DFT results

Crystal  Space group  Functional  Result
orthorhombic Br5Rb2Tl2  #46  r2SCAN+rVV10  electric field gradient V_zz at Rb -1.05 ×10²¹ V/m²; asymmetry parameter of the electric field gradient at Rb 0.61; magnitude of the Rb quadrupole coupling constant 3.39 MHz; highest-frequency Rb NQR line 1.80 MHz
tetragonal Ca5HSn3  #140  r2SCAN meta-GGA  electric field gradient V_zz at H 0.05 ×10²¹ V/m²; asymmetry parameter of the electric field gradient at H 0.00; magnitude of the H quadrupole coupling constant 0.0036 MHz; highest-frequency H NQR line 0.0027 MHz
rhombohedral Se3Te4Y8Zn  #166  r2SCAN+rVV10  electric field gradient V_zz at Zn -0.32 ×10²¹ V/m²; asymmetry parameter of the electric field gradient at Zn 0.00; magnitude of the Zn quadrupole coupling constant 0.951 MHz; highest-frequency Zn NQR line 0.285 MHz; electric field gradient V_zz at Se 2.11 ×10²¹ V/m²; asymmetry parameter of the electric field gradient at Se 0.63
Ti3Pt4Al  Pmma  r2SCAN meta-GGA  electric field gradient V_zz at Al -0.56 ×10²¹ V/m²; asymmetry parameter of the electric field gradient at Al 0.93; magnitude of the Al quadrupole coupling constant 2.00 MHz; highest-frequency Al NQR line 0.535 MHz
Y6Ge2As3Te  C2/m  r2SCAN+rVV10  electric field gradient V_zz at Ge 7.45 ×10²¹ V/m²; asymmetry parameter of the electric field gradient at Ge 0.40; magnitude of the Ge quadrupole coupling constant 35.3 MHz; highest-frequency Ge NQR line 5.81 MHz; electric field gradient V_zz at Te 2.35 ×10²¹ V/m²; asymmetry parameter of the electric field gradient at Te 0.33
tetragonal AlCaGaSe4  #125  r2SCAN+rVV10  electric field gradient V_zz at Se -16.6 ×10²¹ V/m²; asymmetry parameter of the electric field gradient at Se 0.71
orthorhombic Cs5F2NbO4  #38  r2SCAN+rVV10  electric field gradient V_zz at Nb 0.88 ×10²¹ V/m²; asymmetry parameter of the electric field gradient at Nb 0.85; magnitude of the Nb quadrupole coupling constant 6.79 MHz; highest-frequency Nb NQR line 1.06 MHz; electric field gradient V_zz at F 0.97 ×10²¹ V/m²; asymmetry parameter of the electric field gradient at F 0.54
orthorhombic InNaP2S6  #43  r2SCAN+rVV10  electric field gradient V_zz at Na -0.25 ×10²¹ V/m²; asymmetry parameter of the electric field gradient at Na 0.70; magnitude of the Na quadrupole coupling constant 0.626 MHz; highest-frequency Na NQR line 0.337 MHz; electric field gradient V_zz at In -1.11 ×10²¹ V/m²; asymmetry parameter of the electric field gradient at In 0.63
La2Mg16Rh  R3m  r2SCAN meta-GGA  electric field gradient V_zz at Rh 7.64 ×10²¹ V/m²; asymmetry parameter of the electric field gradient at Rh 0.00
LaRuAsO  P4/nmm  r2SCAN meta-GGA  electric field gradient V_zz at La 3.22 ×10²¹ V/m²; asymmetry parameter of the electric field gradient at La 0.00; magnitude of the La quadrupole coupling constant 16.0 MHz; highest-frequency La NQR line 3.44 MHz; electric field gradient V_zz at Ru 4.36 ×10²¹ V/m²; asymmetry parameter of the electric field gradient at Ru 0.00
tetragonal AuCr2V3  #123  r2SCAN meta-GGA  electric field gradient V_zz at Cr 1.62 ×10²¹ V/m²; asymmetry parameter of the electric field gradient at Cr 0.00; magnitude of the Cr quadrupole coupling constant 5.86 MHz; highest-frequency Cr NQR line 2.93 MHz
orthorhombic CsInRb2Sb2  #72  r2SCAN+rVV10  electric field gradient V_zz at Cs -13.7 ×10²¹ V/m²; asymmetry parameter of the electric field gradient at Cs 0.14; magnitude of the Cs quadrupole coupling constant 1.14 MHz; highest-frequency Cs NQR line 0.243 MHz; electric field gradient V_zz at Rb -5.49 ×10²¹ V/m²; asymmetry parameter of the electric field gradient at Rb 0.56
RbFeCl3·2H2O  Pcca  r2SCAN+U  electric field gradient V_zz at Rb -2.59 ×10²¹ V/m²; asymmetry parameter of the electric field gradient at Rb 0.15; magnitude of the Rb quadrupole coupling constant 8.35 MHz; highest-frequency Rb NQR line 4.19 MHz; electric field gradient V_zz at Fe 19.1 ×10²¹ V/m²; asymmetry parameter of the electric field gradient at Fe 0.19
tetragonal I2Rb  #139  r2SCAN+rVV10  electric field gradient V_zz at Rb 1.64 ×10²¹ V/m²; asymmetry parameter of the electric field gradient at Rb 0.00; magnitude of the Rb quadrupole coupling constant 5.29 MHz; highest-frequency Rb NQR line 2.65 MHz
tetragonal BaInMg2Si  #107  r2SCAN meta-GGA  electric field gradient V_zz at Ba 5.35 ×10²¹ V/m²; asymmetry parameter of the electric field gradient at Ba 0.00; magnitude of the Ba quadrupole coupling constant 30.5 MHz; highest-frequency Ba NQR line 15.3 MHz; electric field gradient V_zz at Mg 0.69 ×10²¹ V/m²; asymmetry parameter of the electric field gradient at Mg 0.96
KHC4O4F2  Pbcm  r2SCAN+rVV10  electric field gradient V_zz at K 1.16 ×10²¹ V/m²; asymmetry parameter of the electric field gradient at K 0.00; magnitude of the K quadrupole coupling constant 1.70 MHz; highest-frequency K NQR line 0.848 MHz; electric field gradient V_zz at H -0.41 ×10²¹ V/m²; asymmetry parameter of the electric field gradient at H 0.71